DFT-r2SCAN gives Ba₂CaO₃ (C2/c) ([001], [010] shear strain component = +3.6%) (remark: without LO-TO splitting) a highest Γ-point phonon frequency of 565 cm^-1.
DFT-PBEsol gives Mg₄BiSbN₆ (Cm) (remark: doubtful) a mean clamped-ion dielectric constant of 6.609 and a directionally averaged long-wavelength refractive index of 2.571.
DFT-r2SCAN gives the (0001) facet of HfNi₃ (R-3m) (top layer Hf, then 3 Ni) a direction-averaged surface stress (tensile positive) of 2.6 N/m.
DFT-HSE06 gives NaTbSe₂ (R-3m) (remark: 4f levels left out) a computed minimum direct band gap of 3.60 eV.
DFT-HSE06 gives Sc₂ZrO₅ (Cmc2₁) a computed minimum direct band gap of 6.27 eV.
DFT-r2SCAN predicts that CaCu9Sn2 (P4/mbm) has a hyperbolic window width of 0.00 eV and a mean imaginary part of the interband dielectric function from 800 to 2500 nm of 60.
r2SCAN+rVV10 and HSE06 gives C₈H₁₀CoN₄O₆S₂ (P-1) a frequency ω of the strongest infrared-active mode of 3002 cm^-1, an intensity of the strongest infrared line of 6762 km/mol, an IR intensity summed over all modes of 37069 km/mol and a wavenumber of the highest-lying longitudinal polar phonon of 3522 cm^-1.
DFT-r2SCAN gives LaFeGa3 (Pm-3m) an imaginary part of the dielectric constant due to interband transitions at 3 eV of 21 and an imaginary part of the dielectric constant due to interband transitions at 5 eV of 10.
r2SCAN+rVV10 predicts that the (010) facet of Y₂TeSe₂ (Immm) has a surface formation energy of 0.51 J/m2.
r2SCAN+SOC predicts that AuTeO₄ (C2/m) has a r2SCAN band gap with spin-orbit coupling of 0.65 eV.
r2SCAN+rVV10 predicts that a-In₂O₃-SiO₂ (molar ratio 60:40) (remark: a learned potential made the glass) has a specific mass of 5.80 g/cm3.
DFT-r2SCAN gives L10 PdPt a computed E_g of 0.00 eV.